[DFT-LDA] LiGaS2 [Pna21], (010) surface, 15.8 Å film: E_vac − E_VBM = 6.54 eV
[r2SCAN meta-GGA] tetradymite-type Bi₂Te₂Se, free-standing 2D crystal, 2-layer: E_vac − E_VBM = 5.37 eV